Calculated properties

| formula | symmetry | method | result |
|---|---|---|---|
| CoOsGe2 | P2_1, No. 4 | r²SCAN | unit cell volume (Z = 2) 109.0 Å³ |
| tetragonal NaTaO3 | P4/mbm | GGA-PBEsol | conventional cell volume (Z = 2) 119.4 Å³; volume per atom 11.94 Å³ |
| Mn7Si3O14 | P2_1, No. 4 | r²SCAN | volume of the conventional unit cell (Z = 2) 541.0 Å³ |
| CaMg2Bi2 | P-3m1 | AM05 | unit-cell volume (5 atoms) 148.4 Å³ |
| GeSiCSn | Pmm2, No. 25 | GGA-PBE | unit cell volume 73.86 Å³; number of formula units Z 1 |
| 2H-GaP | - | PET-OMat-S (machine-learned potential) | unit cell volume 83.62 Å³; number of atoms in the cell 4 |
| KCuSe | Cmcm | GGA-PBEsol | cell volume (Z = 4) 401.3 Å³ |
| C18H10Cl6N4 | C2/c, No. 15 | r²SCAN+rVV10 | conventional cell volume (152 atoms) 1877 Å³ |
| Hg2SnGeBi3P | P1, No. 1 | r²SCAN | conventional cell volume 260.0 Å³; number of formula units Z 1; volume per atom 32.49 Å³ |
| AcCoSi | P213 | r²SCAN | unit cell volume 253.2 Å³; number of atoms in the cell 12 |
| alpha-WB | I4_1/amd, No. 141 | r²SCAN | unit cell volume 165.4 Å³; number of atoms in the cell 16 |
| TiTaN2 | R-3m | GGA-PBEsol | volume of the conventional unit cell (hexagonal axes, Z = 3) 118.9 Å³ |